Within r2SCAN with HSE06 band edges, a Nb substitutional on Ti in orthorhombic Ba3Ti2O7 (Fmm2, No. 42) (remark: further charges may be stable) is found to have a unpaired electrons (charge +1) of 0.00 and a unpaired electrons (charge 0) of 1.